Computed values

With r2SCAN, we obtain for CuN₂U (R3̄m) (remark: the crystal is unstable) an energy release (−ΔE) for reaction with water ice of 1.51 eV per molecule.
Calculations on U3AsP3 (R3c) with r2SCAN yield an energy release (−ΔE) for reaction with water ice of 1.67 eV per molecule.